We ran hybrid DFT (HSE06) on ZnIBr₂ [P1] and found that its theoretical band gap is 2.88 eV.

When strontium yttrium niobate [C2/m] is calculated with DFT (r2SCAN) (remark: has imaginary modes; without LO-TO splitting), the top optical phonon is 792 cm-1.

We ran DFT (r2SCAN) on Rb₃GaO₃ [C2/m] and found that its nearest neighbours (Ga–O) is 1.84 Å and its nearest neighbours (Rb–O) is 2.71 Å.

When LiCaGdS₃ [C2/m] is calculated with r²SCAN shifted to the HSE06 gap, the refractive index at 589 nm (at 5° from c) is 2.41, the refractive index at 589 nm (nearly perpendicular to the bc plane) is 2.46 and the refractive index at 589 nm (along b) is 2.47.

When BaRhSn [P2₁/c] is calculated with DFT (r2SCAN), the mean Bader charge (Ba) is 1.25 e, the mean Bader charge (Rh) is -1.03 e and the mean Bader charge (Sn) is -0.22 e.

We ran r²SCAN+rVV10 on tetragonal Co₂B (110)/monoclinic HfO₂ (11-1) (remark: this method failed a lab check: work of separation) and found that its work of separation is 1.82 J/m².

We ran r²SCAN+rVV10 on Bi₂ZnO₄ [C2/m] and found that its mean phonon frequency (Bi) is 107 cm-1, its mean phonon frequency (Zn) is 156 cm-1 and its mean phonon frequency (O) is 371 cm-1.

When Cu₂MgSiTe₃S [Cm] (calculated at 600 K) is calculated with r²SCAN+rVV10, the cubic forces at classical thermal displacements percent of harmonic is 29, the four phonon percent of heat carrying phonons scattering is 22 and the tunnelling percent of conductivity is 5.